Simulation summary

## MnS2 [P21/m], (001) surface
r2SCAN+rVV10 results
surface IP: 5.97 eV

## HfRuTe4(100) surface [Pnma]
r2SCAN+rVV10 results
surface IP: 5.08 eV